Simulation summary

r²SCAN+rVV10 run on bismuth aluminum sulfide Bi3AlS6 in Cmc2_1 finished: calculated band gap of the nonpolar reference structure = 1.29 eV